{"formula": "N4 Si1 Ti6", "sg": "Cmcm", "xc": "r2SCAN meta-GGA", "imaginary part of the interband dielectric function at 0.5 eV": 68, "imaginary part of the interband dielectric function at 0.75 eV": 54, "imaginary part of the interband dielectric function at 1 eV": 42, "imaginary part of the interband dielectric function at 1.25 eV": 28, "imaginary part of the interband dielectric function at 1.5 eV": 28, "imaginary part of the interband dielectric function at 2 eV": 20}